{"formula": "NaLi2ScP2", "sg": "P-3m1", "xc": "DFT-PBEsol", "remark": "doubtful: the gap is so narrow that the bands may be inverted", "direction-averaged hole mass mh (harmonic mean) [m0]": 0.315}